{"formula": "In1 Pa1 Pd6", "sg": "P4/mmm, #123", "xc": "DFT-r2SCAN", "ΔH_f [eV/atom]": -0.72}
{"formula": "wurtz-stannite Ag2CdSiS4", "case": "N_{S}, site at 0 0.39 0.87, multiplicity 2, Wyckoff letter a", "xc": "DD-RSH-CAM", "transition level ε(1+/0) measured from the VBM [eV]": 0.43, "transition level ε(1+/0) measured down from the CBM [eV]": 2.31, "transition level ε(0/1-) measured from the VBM [eV]": 0.92, "transition level ε(0/1-) measured down from the CBM [eV]": 1.82}